Rb8C2I3Br3(02-21) surface (space group R-3m, No. 166) by DFT-r2SCAN → surface energy σ 0.17 J m⁻²
CrCdK2Cl6 (space group P21/c, No. 14) by r2SCAN+U+rVV10 → chromium site moment 3.46 μB
C13H9BrO (space group P-1, No. 2) by r2SCAN+rVV10 → convex hull distance ΔE_hull 209 meV/atom, E_coh 5.28 eV/atom, volumetric mass density 1.73 g/cm3
Sn2Y3Si2 (space group C2/m, No. 12) by DFT-r2SCAN → unscreened free-electron (Drude) plasma energy 3.34 eV, minimum Drude plasma frequency over polarization directions 2.94 eV, first (lowest) plasmon energy 14.67 eV, solar absorptance αs (opaque) 48 %, visible light transmittance of a 10 nm film 27 %, bandwidth of hyperbolic dispersion 0.00 eV
AlInCu2Se4 (space group I-42m, No. 121), point defect V_Cu, in the growth regime where the defect forms most readily by r2SCAN with HSE06 band edges → defect formation enthalpy with the Fermi energy at midgap -0.03 eV
Mn2YBa2F11 (space group P32, No. 145) by r2SCAN+U → electron density-of-states effective mass 0.43 m0, 300 K effective density of conduction-band states NC 7e+18 per cm³, E(next same-spin CB) − E(lowest CB) 0.53 eV, energy offset to the CBM of the other spin channel 0.04 eV, valence-band density-of-states effective mass 12 m0, 300 K effective density of valence-band states NV 1.1e+21 per cm³
NaGeTeO5 (space group C2/c, No. 15) by DFT-r2SCAN → shortest Ge–O distance 1.76 Å, shortest Te–O distance 1.98 Å, shortest Na–O distance 2.33 Å
β-Si3N4, tantalum diffusing interstitially, q=+2, unpaired electrons: 3 by RPA+ on r2SCAN's orbitals (remark: this method missed its lab check) → migration energy along the [0 0 1] direction 1.81 eV
AsF3 (space group Cmcm, No. 63) by r2SCAN+D3(BJ) → wavenumber of the lowest-lying optical phonon at the Brillouin zone centre (negative if imaginary) -295.0 cm^-1
Zn4Sc5Y (space group P4/mmm, No. 123) by DFT-r2SCAN (remark: metallic, and in good metals electrons carry most of the heat) → B/G 1.59, longitudinal speed of sound 5.22 km s⁻¹, vt 3.05 km s⁻¹, vm 3.39 km s⁻¹, θ_Debye 368 K, minimum phonon thermal conductivity 0.84 W/(m K)
BaZnCu2P2 (space group P-3m1) by DFT-PBEsol (remark: without LO-TO splitting) → ω_max(Γ) 281 cm^-1
MoSi2C3 (space group P3m1, No. 156) by DFT-HSE06 → C33 500.1 GPa, C44 111.0 GPa, polycrystalline Poisson's ratio ν (Hill average) 0.248, polycrystalline longitudinal elastic wave velocity vl 9.493 km s⁻¹, speed of sound (shear waves, polycrystal) 5.498 km s⁻¹, Debye characteristic temperature from elastic data 815.4 K
Sn2BaTe3 (space group P-3m1, No. 164) by r2SCAN+rVV10 → convex hull distance ΔE_hull 62 meV/atom, E_coh 3.61 eV/atom, volumetric mass density 5.89 g/cm3, SOC-corrected formation energy -0.820 eV/atom
K4I2O9 (space group P63/mmc), holes by HSE06 + SOC (remark: The holes are so heavy that they may hop rather than move in bands, which the calculation assumes) → maximum S²σ/τ at 300 K 4.5 ×10¹⁰ W/(m K² s), maximum S²σ/τ at 600 K 4.5 ×10¹⁰ W/(m K² s), maximum S²σ/τ at 900 K 4.2 ×10¹⁰ W/(m K² s)
In3CuPt2Y3 (space group P-62m, No. 189) by DFT-r2SCAN → G-modulus 44.5 GPa, tensile modulus 116 GPa, Poisson's coefficient ν 0.31, volumetric mass density 9.23 g/cm3, incompressibility K 100 GPa, AU 0.94
Sn8Ba13Si6As22 (space group I-42m, No. 121), point defect O_As, Wyckoff position 8g (0.19, 0, 0.5), chemical potential limit giving the lowest defect formation energy by r2SCAN+rVV10 with HSE06 band edges (remark: further charges may be stable) → defect formation enthalpy with the Fermi energy at midgap 1.34 eV
CeTlLiBr6 (space group P-31c, No. 163) by r2SCAN+rVV10 → convex hull distance ΔE_hull 34 meV/atom, E_coh 3.48 eV/atom, volumetric mass density 4.56 g/cm3, SOC-corrected formation energy -1.547 eV/atom
Cu4Y3Ge2Si2 (space group Immm, No. 71) by DFT-r2SCAN → average imaginary part of the interband relative permittivity (800–2500 nm) 18
Ga2Al2GeO8 (space group C2/m) by r2SCAN + SOC → spin splitting of the valence band 0.00 meV, valence-band linear Rashba/Dresselhaus spin-splitting coefficient 0.00 eV Å, conduction-band spin splitting 0.00 meV, spin-splitting strength α in the conduction band 0.00 eV Å
AlRuCoSc (space group F-43m, No. 216) by DFT-r2SCAN → density of electronic states at εF 0.92 per eV per atom
Sn15TaTe16 (space group R3m) by r2SCANh → volumetric mass density 6.39 g/cm3, energy relative to competing phases 77 meV/atom
NiGe(212)/Ge(001) interface with P substituted for Ge, 1.55·10¹⁴ at./cm² by DFT-r2SCAN (remark: the contact is strongly strained; the reference site may not be converged; an idealized interface; this method failed its lab check) → segregation energy relative to bulk germanium -1.24 eV, ΔE_seg (NiGe bulk → interface) -0.23 eV, partition energy in NiGe relative to Ge -1.01 eV
largely disordered CdPt gate electrode on amorphous HfSiO4, with 7 O/nm² at the interface by DFT-r2SCAN (remark: a learned potential made the glass) → metal work function after separation from the dielectric 4.567 eV
Mo4VTa5 (space group P4/mmm, No. 123) by DFT-r2SCAN → size of the spin moment per vanadium atom with spin-orbit interaction included 1.52 μB